At the DFT-PBEsol level, CoNiV2Sb4 [P-31m] shows a volume of the conventional unit cell (24 atoms) of 426.6 Å³.
At the DFT-r2SCAN level, Ca₂ErGa₃ [Cmcm, No. 63] shows a conventional cell volume of 595.0 Å³ and a number of atoms in the cell of 24.
According to MS1, Au₄BiIn₂Sb₂Sn₃ [I4̄2m, No. 121] has a cell volume V (24 atoms) of 602.2 Å³ and a volume per atom of 25.09 Å³.
At the DFT-r2SCAN level, HfNi₂S₂ [P3̄m1, No. 164] shows a volume of the unit cell of 70.10 Å³ and a number of formula units Z of 1.
At the DFT-r2SCAN level, Ag₃AlAu₄ [P4/mmm, No. 123] shows a cell volume (8 atoms) of 136.5 Å³.
At the DFT-r2SCAN level, BePbSnTe₃ [Imm2, No. 44] (remark: doubtful: it relaxed to a cell whose proportions differ from the given one's by over 8%) shows a cell volume of 380.7 Å³, a number of formula units Z of 2 and a volume per atom of 31.72 Å³.
According to DFT-r2SCAN, Zn3NF3 [Pm-3m] has a unit cell volume of 76.71 Å³, a number of atoms in the cell of 7 and a volume per atom of 10.96 Å³.
According to r2SCAN+rVV10, Sc5N4 [R-3m] has a unit cell volume (hexagonal axes, Z = 3) of 346.7 Å³.